We ran DFT (r2SCAN) on Sc2AgZn16 [R3m, rhombohedral] and found that its imaginary part of the interband dielectric function at 3 eV is 24 and its imaginary part of the interband dielectric function at 5 eV is 5.0.
We ran DFT (r2SCAN) on Hf3PdPt2In2Al [Amm2, orthorhombic] and found that its imaginary part of the interband dielectric function at 0.5 eV is 7.9, its imaginary part of the interband dielectric function at 0.75 eV is 15, its imaginary part of the interband dielectric function at 1 eV is 29, its imaginary part of the interband dielectric function at 1.25 eV is 28, its imaginary part of the interband dielectric function at 1.5 eV is 22 and its imaginary part of the interband dielectric function at 2 eV is 27.
We ran DFT (r2SCAN) on Hf2Ga2Al3 [C2/m] and found that its imaginary part of the interband dielectric function at 3 eV is 22 and its imaginary part of the interband dielectric function at 5 eV is 12.
We ran DFT (r2SCAN) on BaCa2MgAg4 [R-3m] and found that its imaginary part of the interband dielectric function at 0.5 eV is 40, its imaginary part of the interband dielectric function at 0.75 eV is 48, its imaginary part of the interband dielectric function at 1 eV is 51, its imaginary part of the interband dielectric function at 1.25 eV is 29, its imaginary part of the interband dielectric function at 1.5 eV is 18 and its imaginary part of the interband dielectric function at 2 eV is 14.
We ran DFT (r2SCAN) on YbAg2Si2 [I4/mmm, tetragonal] and found that its imaginary part of the interband dielectric function at 0.5 eV is 78, its imaginary part of the interband dielectric function at 0.75 eV is 46, its imaginary part of the interband dielectric function at 1 eV is 17, its imaginary part of the interband dielectric function at 1.25 eV is 16, its imaginary part of the interband dielectric function at 1.5 eV is 11 and its imaginary part of the interband dielectric function at 2 eV is 13.
We ran DFT (r2SCAN) on Sc4Ru3Au [P4/mmm, tetragonal] and found that its imaginary part of the interband dielectric function at 0.5 eV is 96, its imaginary part of the interband dielectric function at 0.75 eV is 57, its imaginary part of the interband dielectric function at 1 eV is 39, its imaginary part of the interband dielectric function at 1.25 eV is 19, its imaginary part of the interband dielectric function at 1.5 eV is 14 and its imaginary part of the interband dielectric function at 2 eV is 13.
We ran DFT (r2SCAN) on TiFeCo2Ir2Ga2 [P-4m2] and found that its imaginary part of the interband dielectric function at 3 eV is 26 and its imaginary part of the interband dielectric function at 5 eV is 10.
We ran r²SCAN+rVV10 on Sr2Au2BiSb [P-6m2, hexagonal] and found that its imaginary part of the interband dielectric function at 3 eV is 13 and its imaginary part of the interband dielectric function at 5 eV is 5.9.